First-principles data

half-Heusler MgNiBi (F-43m) was studied in ab initio molecular dynamics (r2SCAN, at a learned potential's melting point), where its AIMD enthalpy change on melting equals 66.6 kJ/mol, its solid-to-liquid volumetric change at the melting point equals 8.0 %, its mean atomic volume of the crystal at the computed melting point from first-principles molecular dynamics equals 20.98 Å^3/atom, its DFT-MD liquid density ρ<sub>L</sub> at the computed T<sub>m</sub> equals 7.13 g/cm3 and its DFT-MD melt DOS(E<sub>F</sub>) at the computed melting point equals 0.56 per eV and atom.
Within ab initio molecular dynamics (r2SCAN, at a learned potential's melting point), Pd<sub>7</sub>In<sub>5</sub> (P2/m, #10) (temperature: melting, phases: both) is found to have an AIMD enthalpy change on melting of 125 kJ/mol, a (V<sub>liq</sub> − V<sub>sol</sub>)/V<sub>sol</sub> at the melting point from ab initio MD of 4.8 %, a DFT-MD liquid density ρ<sub>L</sub> at the computed T<sub>m</sub> of 9.54 g/cm3, a DFT-MD melt DOS(E<sub>F</sub>) at the computed melting point of 0.41 per eV and atom and a mean atomic volume of the crystal at the computed melting point from first-principles molecular dynamics of 18.27 Å^3/atom.
Within ab initio molecular dynamics (r2SCAN, at a learned potential's melting point), SrGa4 (I4/mmm) is found to have an AIMD enthalpy change on melting of 110.0 kJ/mol, a solid-to-liquid volumetric change at the melting point of 11.8 %, a mean atomic volume of the crystal at the computed melting point from first-principles molecular dynamics of 22.97 Å^3/atom, a DFT-MD liquid density ρ<sub>L</sub> at the computed T<sub>m</sub> of 4.74 g/cm3, an average atomic diffusion coefficient in the melt at the calculated melting point (AIMD) of 3.3 10⁻⁵ cm²/s and a DFT-MD melt DOS(E<sub>F</sub>) at the computed melting point of 0.44 per eV and atom.
BaAl<sub>4</sub> (I4/mmm, #139) was studied in ab initio molecular dynamics (r2SCAN, at a learned potential's melting point), where its AIMD enthalpy change on melting equals 119.0 kJ/mol, its solid-to-liquid volumetric change at the melting point equals 11.4 %, its mean atomic volume of the crystal at the computed melting point from first-principles molecular dynamics equals 25.26 Å^3/atom, its DFT-MD liquid density ρ<sub>L</sub> at the computed T<sub>m</sub> equals 2.90 g/cm3, its average atomic diffusion coefficient in the melt at the calculated melting point (AIMD) equals 3.6 10⁻⁵ cm²/s and its DFT-MD melt DOS(E<sub>F</sub>) at the computed melting point equals 0.49 per eV and atom.
Within ab initio molecular dynamics (r2SCAN, at a learned potential's melting point), La3Ni4Si4 (Immm) is found to have an AIMD enthalpy change on melting of 285 kJ/mol, a solid-to-liquid volumetric change at the melting point of 5.9 %, a mean atomic volume of the crystal at the computed melting point from first-principles molecular dynamics of 19.56 Å^3/atom, a DFT-MD liquid density ρ<sub>L</sub> at the computed T<sub>m</sub> of 5.57 g/cm3, an average atomic diffusion coefficient in the melt at the calculated melting point (AIMD) of 2.2 10⁻⁵ cm²/s and a DFT-MD melt DOS(E<sub>F</sub>) at the computed melting point of 0.61 per eV and atom.
Within ab initio molecular dynamics (r2SCAN, at a learned potential's melting point), TiNbB4 (P6/mmm) (temperature: melting, phases: both) is found to have an AIMD enthalpy change on melting of 466.8 kJ/mol, a (V<sub>liq</sub> − V<sub>sol</sub>)/V<sub>sol</sub> at the melting point from ab initio MD of 17.9 %, a DFT-MD liquid density ρ<sub>L</sub> at the computed T<sub>m</sub> of 4.45 g/cm3, an average atomic diffusion coefficient in the melt at the calculated melting point (AIMD) of 8.3 10⁻⁵ cm²/s, a DFT-MD melt DOS(E<sub>F</sub>) at the computed melting point of 0.45 per eV and atom and a mean atomic volume of the crystal at the computed melting point from first-principles molecular dynamics of 9.71 Å^3/atom.
BaPdGe<sub>3</sub> (I4mm, #107) was studied in ab initio molecular dynamics (r2SCAN, at a learned potential's melting point), where its AIMD enthalpy change on melting equals 108.0 kJ/mol, its solid-to-liquid volumetric change at the melting point equals 14.3 %, its mean atomic volume of the crystal at the computed melting point from first-principles molecular dynamics equals 23.14 Å^3/atom, its DFT-MD liquid density ρ<sub>L</sub> at the computed T<sub>m</sub> equals 5.80 g/cm3, its average atomic diffusion coefficient in the melt at the calculated melting point (AIMD) equals 1.4 10⁻⁵ cm²/s and its DFT-MD melt DOS(E<sub>F</sub>) at the computed melting point equals 0.42 per eV and atom.
Zr5NiSb3 (P63/mcm) was studied in ab initio molecular dynamics (r2SCAN, at a learned potential's melting point), where its AIMD enthalpy change on melting equals 313.2 kJ/mol, its solid-to-liquid volumetric change at the melting point equals 9.5 %, its mean atomic volume of the crystal at the computed melting point from first-principles molecular dynamics equals 22.35 Å^3/atom, its DFT-MD liquid density ρ<sub>L</sub> at the computed T<sub>m</sub> equals 6.63 g/cm3, its average atomic diffusion coefficient in the melt at the calculated melting point (AIMD) equals 1.6 10⁻⁵ cm²/s and its DFT-MD melt DOS(E<sub>F</sub>) at the computed melting point equals 0.89 per eV and atom.
Within ab initio molecular dynamics (r2SCAN, at a learned potential's melting point), Rh2TbGe2 (No. 139) is found to have an AIMD enthalpy change on melting of 161.5 kJ/mol, a solid-to-liquid volumetric change at the melting point of 6.0 %, a mean atomic volume of the crystal at the computed melting point from first-principles molecular dynamics of 18.52 Å^3/atom, a DFT-MD liquid density ρ<sub>L</sub> at the computed T<sub>m</sub> of 8.63 g/cm3, an average atomic diffusion coefficient in the melt at the calculated melting point (AIMD) of 1.9 10⁻⁵ cm²/s and a DFT-MD melt DOS(E<sub>F</sub>) at the computed melting point of 0.55 per eV and atom.
Tm<sub>3</sub>CuSi<sub>3</sub> (C2/m, #12) was studied in ab initio molecular dynamics (r2SCAN, at a learned potential's melting point), where its AIMD enthalpy change on melting equals 229.6 kJ/mol, its solid-to-liquid volumetric change at the melting point equals 8.4 %, its mean atomic volume of the crystal at the computed melting point from first-principles molecular dynamics equals 20.48 Å^3/atom, its DFT-MD liquid density ρ<sub>L</sub> at the computed T<sub>m</sub> equals 6.99 g/cm3 and its DFT-MD melt DOS(E<sub>F</sub>) at the computed melting point equals 0.52 per eV and atom.
Al (Fm-3m) was studied in ab initio molecular dynamics (r2SCAN, at a learned potential's melting point), where its AIMD enthalpy change on melting equals 15.8 kJ/mol, its solid-to-liquid volumetric change at the melting point equals 10.7 %, its mean atomic volume of the crystal at the computed melting point from first-principles molecular dynamics equals 17.18 Å^3/atom, its DFT-MD liquid density ρ<sub>L</sub> at the computed T<sub>m</sub> equals 2.36 g/cm3, its average atomic diffusion coefficient in the melt at the calculated melting point (AIMD) equals 4.0 10⁻⁵ cm²/s and its DFT-MD melt DOS(E<sub>F</sub>) at the computed melting point equals 0.42 per eV and atom.
Sm<sub>2</sub>Au<sub>9</sub>Al<sub>14</sub> (I4/mmm, #139) (temperature: melting, phases: both) was studied in ab initio molecular dynamics (r2SCAN, at a learned potential's melting point), where its AIMD enthalpy change on melting equals 710 kJ/mol, its solid-to-liquid volumetric change at the melting point equals 3.6 %, its DFT-MD liquid density ρ<sub>L</sub> at the computed T<sub>m</sub> equals 7.96 g/cm3, its DFT-MD melt DOS(E<sub>F</sub>) at the computed melting point equals 0.39 per eV and atom and its mean atomic volume of the crystal at the computed melting point from first-principles molecular dynamics equals 19.75 Å^3/atom.